First-principles data

We ran DFT-r2SCAN on SrTaF$_7$ (P2$_1$/m) and found that its magnetic moment is 0.00 μB/atom.